{"formula": "LuNi", "sg": "Pnma", "xc": "r²SCAN", "plasma frequency [eV]": 4.08, "vF,rms [×10⁵ m/s]": 4.55, "resistivity–mean free path product (ρλ) [×10⁻¹⁶ Ω m²]": 14.0, "minimum plasma frequency [eV]": 3.05, "plasma frequency along the direction where it is highest [eV]": 4.64, "ρ × λ (best axis) [×10⁻¹⁶ Ω m²]": 10.5}
{"formula": "non-crystalline Si0.58Y0.42O1.15N0.43", "xc": "a learned potential", "density ρ [g/cm3]": 3.850, "atom density [atoms/nm³]": 76.570, "⟨CN_cation⟩": 5.103}